DFT results

compound	symmetry	theory	relative area of the {001} form in the equilibrium morphology [%]
Ag2BeSnSe4	I-42m	r2SCAN+rVV10	6.5